Cu6AuGa2 [Immm] was studied in r2SCAN, where its unit-cell volume (18 atoms) equals 241.9 Å³ and its volume per atom equals 13.44 Å³. Within SG4, ScTaGa [P4/nmm] is found to have a unit-cell volume of 113.9 Å³ and a number of atoms in the cell of 6. Within r2SCAN, Pb4SnSe3Te2 [I4mm] is found to have a unit-cell volume of 630.2 Å³ and a number of formula units Z of 2. ZnGa2S4 [R3m] was studied in r2SCAN+D3(BJ), where its unit-cell volume (hexagonal axes) equals 414.7 Å³ and its number of atoms in the cell equals 21. Within r2SCAN, NpPt15Al4 [P3m1] is found to have a unit-cell volume (20 atoms) of 308.2 Å³. zinc-blende AlP [F-43m] was studied in PBE, where its unit-cell volume equals 167.2 Å³ and its number of formula units Z equals 4. Within SCAN+rVV10, Sr2GeTe2F2 [P-4m2] is found to have a unit-cell volume of 180.3 Å³, a number of atoms in the cell of 7 and a volume per atom of 25.75 Å³. Cs2AuCuO4 [Amm2] was studied in PBEsol, where its unit-cell volume (Z = 2) equals 365.7 Å³. YBiIn2O6 [P21/m] was studied in r2SCAN+rVV10, where its unit-cell volume equals 527.2 Å³ and its number of atoms in the cell equals 40. Within r2SCAN, HfN [P63mc] is found to have a unit-cell volume (Z = 2) of 58.30 Å³. Within r2SCAN, Hf4CTe5 [C2/m] is found to have a unit-cell volume (Z = 2) of 498.4 Å³. Within rVV10, WTe3 [Cmcm] is found to have a unit-cell volume of 431.3 Å³ and a number of atoms in the cell of 16.